{"formula": "BaFePu2N4", "sg": "Cmcm", "xc": "DFT (r2SCAN)", "Fe–N nearest-neighbor distance [Å]": 1.94, "Pu–N nearest-neighbor distance [Å]": 2.32, "Ba–N nearest-neighbor distance [Å]": 2.83}